Simulation summary

zircon-type ScAsO4 (I41/amd); r2SCAN meta-GGA; unit-cell volume (24 atoms): 276.7 Å³